DFT results

r2SCAN+rVV10 with HSE06 band edges run on bilayer with CaFI on top of SiH finished: barrier height for electrons going from SiH to CaFI = 0.871 eV
DFT (r2SCAN) run on BaAu6Si [R-3m] finished: elastic stiffness C11 = 145 GPa, elastic stiffness C12 = 85.8 GPa, elastic stiffness C13 = 67.9 GPa, elastic stiffness C33 = 108 GPa, elastic stiffness C44 = 7.9 GPa, elastic stiffness C14 = 1.3 GPa
DFT (r2SCAN) run on Ba5Ga6H2 [P-3c1] finished: electric field gradient (EFG) V_zz at gallium nuclei = -4.51 ×10²¹ V/m², EFG asymmetry (Ga) = 0.21, magnitude of the Ga quadrupole coupling constant = 18.6 MHz, Ga NQR frequency ν_NQR (highest line) = 9.38 MHz, electric field gradient (EFG) V_zz at hydrogen nuclei = -0.053 ×10²¹ V/m², EFG asymmetry (H) = 0.00
N12 run on orthorhombic SrCuO2 finished: electronic density of states near the Fermi level (within about 0.4 eV) = 0.177 states/eV per atom
DFT (r2SCAN) run on Ti4W2Ge5 [#72] finished: 3d orbital population per Ti atom (occupied states) = 3.0, Ti 3d-band center vs. E_F (occupied states) = -2.01 eV, 5d orbital population per W atom (occupied states) = 5.2, W 5d-band center vs. E_F (occupied states) = -3.30 eV, 4s orbital population per Ge atom (occupied states) = 1.3, Ge 4s-band center vs. E_F (occupied states) = -9.62 eV
r2SCAN with hybrid band edges run on film of a-Er0.7Zn0.3O1.35 on Si (remark: a learned potential made the glass; this method failed its lab check; 4f levels left out) finished: barrier height for electrons going from Si to Er0.7Zn0.3O1.35 = 0.82 eV, barrier height for holes going from Si to Er0.7Zn0.3O1.35 = 2.91 eV
DFT (r2SCAN) run on CaLaPt [#38] finished: lightness in the CIE L*a*b* color space = 75, a* (CIELAB colour) = 3, CIE b* = 14, chroma (C*_ab) = 15
DFT (r2SCAN) run on TlTaS3 [#62] finished: ratio of bulk to shear moduli (K/G) = 1.97, longitudinal sound velocity v_L = 2.91 km s⁻¹, transverse sound velocity = 1.60 km s⁻¹, average sound velocity = 1.79 km s⁻¹, θ_Debye = 185 K, lower limit of lattice thermal conductivity = 0.41 W/m-K
DFT (r2SCAN) run on WNi6Pt5 [#71] finished: electric field gradient (EFG) V_zz at tungsten nuclei = 15.0 ×10²¹ V/m², EFG asymmetry (W) = 0.18
DFT (r2SCAN) run on InGa4AlN6 [#25] finished: threshold energy for strong absorption (10 per micrometer) = 3.422 eV, reflectivity at 589 nm = 19.86 %, index of refraction at 589 nm = 2.588, absorption index k at 589 nm = 0.210, index of refraction at 193 nm = 2.818, absorption index k at 193 nm = 1.137
DFT (r2SCAN) run on K2Cu(SeO3)2 [#12] finished: m_h* (6° from a) = 3.0 m0, effective mass of holes in the b direction = 6.6 m0, m_h at 6° to the (001) plane normal = 16 m0
rVV10 run on TaCl3Br [C2/m] finished: G_VRH = 9.80 GPa, E_VRH = 25.40 GPa, Voigt-Reuss-Hill Poisson ratio ν_VRH = 0.296
DFT (r2SCAN) run on Sr2Fe3Sb(PO4)6 [R3], 121Sb Mössbauer spectrum finished: δ_IS (Sb, rel. to InSb) = 8.99 mm/s, electric quadrupole interaction parameter eQV_zz for antimony = 0.63 mm/s, electric field gradient (EFG) V_zz at antimony nuclei = -1.45 ×10²¹ V/m², EFG asymmetry (Sb) = 0.00
DFT (r2SCAN) run on TiSe [Pnma] (remark: without LO-TO splitting) finished: ω_max(Γ) = 292 cm^-1
r2SCAN+rVV10 run on Ba6PtAs2 [#12] finished: calculated bandgap = 0.00 eV
DFT (r2SCAN) run on Ti3Sn2O10 [#113] finished: cell volume per atom = 11.1 Å³ per atom
r2SCAN, an upper bound run on CuMg2AlSe4 [#121] finished: energy gain from the polar distortion = 0.0 meV per atom, ferroelectric switching barrier = 0.0 meV per atom
DFT (r2SCAN) run on Ti3P2S8 [#164] finished: T_C = 171 K, mean-field estimate of the ordering temperature = 322 K, asymptotic Curie temperature = 322 K, magnon bandwidth W = 393 meV
r2SCAN + spin-orbit coupling run on MoCrNi2 [#123] finished: orbital moment of Cr for c-axis magnetisation = -0.011 μB, orbital moment of Ni for c-axis magnetisation = 0.009 μB, orbital magnetic moment of nickel with spins along the a axis = 0.004 μB
DFT (r2SCAN) run on AgCdSbS4 [#82] finished: cell volume per atom = 26.8 Å³ per atom
DFT (r2SCAN) run on K2LuIrO6 [Fm-3m] finished: imaginary part of the dielectric constant due to interband transitions at 3 eV = 1.3, imaginary part of the dielectric constant due to interband transitions at 5 eV = 0.21
r2SCAN + spin-orbit coupling run on Co3Pt5 [#123] finished: spin part of the magnetisation = 0.84 T
the study of adsorption in HSE06+D4 (starting from r2SCAN+rVV10's structures) run on AgAuSnTe3 [P21/m], (001) surface (remark: on one of two sides that nearly tie) finished: HSE06+D4 adsorption energy of hydrogen = -0.05 eV, CO adsorption energy (HSE06+D4) = -0.16 eV, HSE06-D4 adsorption energy of H relative to that of CO = 0.11 eV
r2SCAN+rVV10 run on GeIr2O7 [#15] finished: density = 9.38 g/cm^3, formation energy with respect to competing phases = 54 meV per atom, atomization energy per atom = 5.03 eV per atom, DOS at E_F = 0.20 per eV per atom
DFT (r2SCAN) run on Sr3Ga2N4 [C2/c], at 600 K finished: κ_L,a = 2.2 W/m-K, LTC along the b-axis = 2.1 W/m-K, c-axis phonon thermal conductivity k_ph = 2.3 W/m-K
r2SCANh run on SrSiP2 [#19] finished: cell volume per atom = 23.0 Å³ per atom
r2SCAN+rVV10 run on La3SeS2 [Immm] finished: calculated bandgap = 0.00 eV
DFT (r2SCAN) run on Zr2NiPdAg2In2 [P-4m2] finished: cell volume per atom = 17.9 Å³ per atom
r2SCAN+U run on MnInGaF6 [#149] finished: elastic stiffness C11 = 75.8 GPa, elastic stiffness C12 = 50.2 GPa, elastic stiffness C13 = 25.2 GPa, elastic stiffness C33 = 34.8 GPa, elastic stiffness C44 = 9.9 GPa, elastic stiffness C15 = 3.8 GPa
r2SCAN+rVV10 run on face-centered cubic Au(111)/half-Heusler YNiSb(110) interface finished: shortest film–substrate distance = 2.62 Å, interface dipole = 1.57 eV
HSEsol run on B1 hafnium carbide finished: stiffness matrix element C33 = 560 GPa, stiffness matrix element C44 = 197 GPa, stiffness matrix element C66 = 197 GPa; vs expt.: C44 180 GPa (B1 NaCl, 298 K)
DFT (r2SCAN) run on Cu2ZnGeSeSTe2 [#8] finished: calculated bandgap = 0.00 eV